Simulation summary

V5W2Cr in I4/mmm by DFT-r2SCAN => abs(m_spin) on Cr (SOC) 1.12 μ_B
Cs2TlPuBr6 in Pmmn by r²SCAN+U => abs(m_spin) on Pu (SOC) 4.63 μ_B, net spin moment μ_S from a spin-orbit calculation 4.86 μB per formula unit